{"compound": "cubic Cs₂KAlCl₆", "space_group": "Fm3̄m", "method": "r2SCAN+rVV10", "net magnetic moment [μB/atom]": 0.00}
{"compound": "zeta-Nb₄C₃", "method": "DFT (PBE)", "net magnetic moment [μB/atom]": 0.00}
{"compound": "tetragonal CsAuBrCl₂", "space_group": "I4/mmm", "method": "r2SCAN+rVV10", "net magnetic moment [μB/atom]": 0.00}
{"compound": "cubic ScCo₃B", "space_group": "Pm3̄m", "method": "DFT (PBE)", "net magnetic moment [μB/atom]": 0.20}
{"compound": "Li6Zn4O7", "space_group": "R3", "method": "r2SCAN meta-GGA", "net magnetic moment [μB/atom]": 0.00}
{"compound": "tetragonal ordered In₀.₅Al₀.₅F₂", "space_group": "I4/mcm", "method": "r2SCAN meta-GGA", "net magnetic moment [μB/atom]": 0.00}
{"compound": "hexagonal RbYI₃", "space_group": "P6₃/m", "method": "r2SCAN+rVV10", "net magnetic moment [μB/atom]": 0.00}
{"compound": "orthorhombic CsHoCdTe₃", "space_group": "Cmcm", "method": "r2SCAN meta-GGA", "remark": "4f moments left out", "net magnetic moment [μB/atom]": 0.00}
{"compound": "monoclinic FeNiP₄", "space_group": "P2₁", "method": "DFT (PBE)", "net magnetic moment [μB/atom]": 0.00}
{"compound": "hexagonal BaTaSe₃", "space_group": "P6₃/mmc", "method": "r2SCAN meta-GGA", "net magnetic moment [μB/atom]": 0.00}
{"compound": "orthorhombic CsPH₂", "space_group": "Amm2", "method": "r2SCAN+rVV10", "net magnetic moment [μB/atom]": 0.00}
{"compound": "monoclinic Li₂Lu₄O₇", "space_group": "C2/c", "method": "r2SCAN meta-GGA", "net magnetic moment [μB/atom]": 0.00}